Within r2SCAN+rVV10, orthorhombic Bi2K2Pd (Cmcm) is found to have a unit-cell volume (20 atoms) of 666.8 Å³.

orthorhombic AlIn3Sb4 (Pmmm) was studied in PBEsol, where its unit-cell volume equals 207.6 Å³, its number of formula units Z equals 1 and its volume per atom equals 25.95 Å³.

UGa3 (Pm-3m) was studied in HISS, where its unit-cell volume (4 atoms) equals 77.67 Å³.

Within r²SCAN, cubic AuBa2O6Sc (Fm-3m) is found to have a unit-cell volume (Z = 4) of 549.0 Å³.

tetragonal O12Si5Ti (I-4m2) was studied in r²SCAN, where its unit-cell volume equals 762.5 Å³ and its number of formula units Z equals 2.

Within EAM (force field), tetragonal Co4MoTi5 (P4/mmm) is found to have a unit-cell volume (Z = 1) of 147.4 Å³.

tetragonal Ag2GaY3 (P4/mmm) was studied in r2SCAN+D3(BJ), where its unit-cell volume equals 138.1 Å³ and its number of formula units Z equals 1.

Within r²SCAN, tetragonal GaN5Sc5 (P4/mmm) is found to have a unit-cell volume (Z = 1) of 131.3 Å³.

Within r2SCAN+rVV10, triclinic BeCl12Th4Zr2 (P-1) is found to have a unit-cell volume of 525.0 Å³ and a number of formula units Z of 1.

Within PBEsol, tetragonal Ga2O6Sr3 (I4/mmm) is found to have a unit-cell volume of 296.0 Å³, a number of atoms in the cell of 22 and a volume per atom of 13.46 Å³.

Within HSE06, monoclinic Mg3O4V (P2/c) is found to have a unit-cell volume (16 atoms) of 151.0 Å³ and a volume per atom of 9.440 Å³.

Mn5Rh (Cmmm) was studied in r²SCAN, where its unit-cell volume (Z = 2) equals 169.8 Å³.